Calculated properties

At the PBEsol level, NaLiAg2Cl4 (Pmm2, orthorhombic) shows a cell volume V of 158.9 Å³ and a number of formula units Z of 1.
At the HSE12 level, RhCu (Pm-3m, cubic) shows a cell volume V of 25.71 Å³ and a number of atoms in the cell of 2.
At the PBEsol level, KBiHf2O6 (Fm-3m) shows a cell volume V (40 atoms) of 544.8 Å³.
At the PBEsol level, Mg3Sb2O8 (Cmce, orthorhombic) shows a cell volume V of 623.3 Å³ and a number of atoms in the cell of 52.
At the MACE-MPA-0+D3(BJ) (machine-learned potential) level, NpO2F2 (R-3m, rhombohedral) shows a cell volume V (hexagonal axes) of 232.4 Å³, a number of formula units Z of 3 and a volume per atom of 15.49 Å³.
At the r2SCAN level, LaRhGa4 (Cmcm) shows a cell volume V of 457.7 Å³ and a number of atoms in the cell of 24.
According to r2SCAN+SOC, Y7LuC3N (R3m, rhombohedral) has a cell volume V (hexagonal axes) of 798.2 Å³, a number of atoms in the cell of 36 and a volume per atom of 22.17 Å³.
According to MACE-MPA-0 (machine-learned potential), SnSiC2 (P-4m2, tetragonal) has a cell volume V of 53.16 Å³ and a number of formula units Z of 1.
According to GFN1-xTB (tight binding), ZrTi7N4 (Amm2) has a cell volume V of 298.3 Å³ and a number of formula units Z of 2.
At the PET-OMat-S (machine-learned potential) level, CoCu5Al4 (C2/m, monoclinic) shows a cell volume V (20 atoms) of 270.8 Å³.
According to r2SCAN+rVV10, Cu2HgI4 (I-42m, tetragonal) has a cell volume V of 902.7 Å³ and a number of atoms in the cell of 28.
According to vdW-DF-C09, TaPtSe2Te2 (P-3m1, trigonal) has a cell volume V of 142.9 Å³, a number of atoms in the cell of 6 and a volume per atom of 23.81 Å³.
According to r2SCAN, Li2PdF5 (I4/m, tetragonal) has a cell volume V of 189.6 Å³, a number of formula units Z of 2 and a volume per atom of 11.85 Å³.
According to PBE, guanajuatite (Bi2Se3) has a cell volume V (20 atoms) of 610.8 Å³.
According to r2SCAN, Pd4Au3 (Immm) has a cell volume V of 224.0 Å³, a number of atoms in the cell of 14 and a volume per atom of 16.00 Å³.
According to r2SCAN, Ca2MgPd4Sn3 (P-4m2) has a cell volume V of 219.1 Å³, a number of formula units Z of 1 and a volume per atom of 21.91 Å³.
According to r2SCAN, AuGa2 (Fm-3m, cubic) has a cell volume V (12 atoms) of 228.1 Å³.
At the SevenNet-0 (machine-learned potential) level, TaIr (Pmma, orthorhombic) shows a cell volume V (Z = 6) of 194.3 Å³.
At the r2SCAN+rVV10 level, In2ThBr6 (C2/c, monoclinic) shows a cell volume V (Z = 4) of 1139 Å³.
At the GFN1-xTB (tight binding) level, ordered InP0.25As0.75 (Pmm2, orthorhombic) shows a cell volume V of 221.3 Å³, a number of atoms in the cell of 8 and a volume per atom of 27.66 Å³.
According to PBEsol, ZrTiPt2Si2 (P-4m2) has a cell volume V of 105.7 Å³ and a number of atoms in the cell of 6.
According to r2SCAN, Zr2Al5Si (Pbam, orthorhombic) has a cell volume V (Z = 2) of 268.6 Å³.
According to r2SCAN+rVV10, RhC4N2H4Br2 (Cmmm, orthorhombic) has a cell volume V of 323.5 Å³ and a number of atoms in the cell of 26.
According to r2SCAN, IrSiP (Pmn2_1, orthorhombic) has a cell volume V (6 atoms) of 91.08 Å³.
According to rev-vdW-DF2, AuPdCuSn (I-4m2, tetragonal) (remark: doubtful: it relaxed to a cell whose proportions differ from the given one's by over 8%) has a cell volume V of 135.7 Å³, a number of formula units Z of 2 and a volume per atom of 16.96 Å³.
According to r2SCAN, Cu2CdZrO4 (P2/c) has a cell volume V of 226.6 Å³ and a number of formula units Z of 2.
According to HSE06, MnIrCu2 (I4/mmm, tetragonal) has a cell volume V of 106.9 Å³ and a number of formula units Z of 2.
According to LDA, MgNiP (P4/nmm, tetragonal) has a cell volume V (Z = 2) of 80.98 Å³.
At the MACE-MPA-0 (machine-learned potential) level, Cs2BiOF5 (I4mm, tetragonal) (remark: doubtful: it relaxed to a cell whose proportions differ from the given one's by over 8%) shows a cell volume V (Z = 2) of 424.9 Å³.
At the r2SCAN+rVV10 level, Ti3Te5Se (R3, rhombohedral) shows a cell volume V (hexagonal axes) of 718.1 Å³ and a number of atoms in the cell of 27.
According to r2SCAN, TbThAl4 (P6/mmm) has a cell volume V (6 atoms) of 130.7 Å³ and a volume per atom of 21.79 Å³.
At the EAM (force field) level, TiNiCu2Al8 (P422, tetragonal) shows a cell volume V (Z = 1) of 199.9 Å³ and a volume per atom of 16.66 Å³.